At the r²SCAN level, MnRh3Ti2Te3 in Imm2 shows a net moment per formula unit of 5.98 μB.

According to GGA-PBEsol, Sc5Hf2Ta3Os10 in I4/mmm, no. 139 has a total spin moment per formula unit of 0.00 μB.

At the r²SCAN level, CrMnAs2 in Pnnm, no. 58 shows a net magnetic moment of 6.7 μB/formula unit.

According to GGA-PBEsol, LiIr2As in Fm-3m, no. 225 has a magnetic moment of 0.00 μB per formula unit.

At the HSE level, NpH2 (neptunium dihydride) in Fm-3m, no. 225 (remark: not the ground state; doubtful: the cells may be in different spin or electronic states, so their differences needn't come from the stated change) shows a total magnetic moment of 3.41 μB per formula unit.

According to r²SCAN, LaRhPtSb2 in P4/nmm, no. 129 has a net moment of 0.00 μB per formula unit.

According to r²SCAN, Mg3VO4 in P21/m, no. 11 has a net magnetic moment per formula unit of 0.00 μB.

At the r²SCAN level, NaTl3 in Fm-3m, no. 225 shows a net magnetic moment per formula unit of 0.00 μB.

According to r²SCAN, CuZn2GaS4 in I-4, no. 82 has a net moment per formula unit of 0.00 μB.

At the r²SCAN level, orthorhombic perovskite scandium chromite shows a net magnetic moment of 0.00 μB per formula unit.

At the r²SCAN level, VOF (vanadium(III) oxyfluoride) in P21/c, no. 14 shows a net moment per formula unit of 0.00 μB.

According to GGA-PBEsol, TiTa3O8 in Immm has a magnetic moment of 0.00 μB/formula unit.

At the r²SCAN level, GdTaRu2 in Fm-3m (remark: the magnetic order is undecided) shows a total spin moment of 6.99 μB/formula unit.

According to GGA-PBEsol, CrPt3 in Pmmn, no. 59 (remark: not the ground state) has a net moment per formula unit of 1.99 μB.

At the r2SCAN+rVV10 level, TlBi(PO4)2 in I-4, no. 82 shows a net moment per formula unit of 0.00 μB.

According to GGA-PBE, Eu2SiO4 (europium(II) orthosilicate) in C2/m, no. 12 has a magnetic moment of 14.0 μB per formula unit.

At the r²SCAN level, TiFeAl in Pnma, no. 62 shows a total spin moment of 0.94 μB/formula unit.

At the r2SCAN+rVV10 level, TiRuS3 in P21/c, no. 14 shows a magnetic moment of 0.00 μB/formula unit.

According to GGA-PBEsol, Ta2MnFeRu4 in I4/mmm, no. 139 (remark: another spin order may be lower) has a total magnetic moment of 7.66 μB per formula unit.

At the rev-vdW-DF2 level, Hg3AsF6 in Immm, no. 71 shows a net magnetic moment of 0.00 μB per formula unit.

According to r2SCAN+D4, Bi6MoO9Cl6 in P21/m has a total spin moment of 0.00 μB per formula unit.

According to HSEsol, KTlS2 in I-4m2, no. 119 has a magnetic moment of 0.00 μB/formula unit.

At the HSE level, ZnGeAsP in Cc shows a total spin moment per formula unit of 0.00 μB.

According to HSE, monoclinic Bi2Te2O5(TeO3)2 has a net magnetic moment of 0.00 μB/formula unit.

At the r²SCAN level, gamma-iron(III) oxide-hydroxide in Cmcm, no. 63 shows a net moment of 0.00 μB per formula unit.

According to GGA-PBEsol, Cu2CoSnS4 in C2 has a total spin moment of 0.00 μB/formula unit.

According to r2SCAN+U, La3YCr4O16 in P1, no. 1 (remark: the magnetic order is undecided) has a total magnetic moment of 0.00 μB/formula unit.

At the r²SCAN level, NbCoC in Pnma, no. 62 shows a total spin moment of 0.00 μB per formula unit.

At the r2SCAN+D4 level, AgH2F3 in Immm, no. 71 shows a net magnetic moment per formula unit of 0.00 μB.

At the r²SCAN level, HgZn3Ge4I16 in Pm, no. 6 shows a magnetic moment per formula unit of 0.00 μB.

According to r2SCAN+rVV10, Bi2UO6 (bismuth uranate) in P-3m1, no. 164 has a total spin moment of 0.00 μB/formula unit.

At the r2SCAN+rVV10 level, HgGaS2Cl in Cmc21, no. 36 shows a net moment of 0.00 μB per formula unit.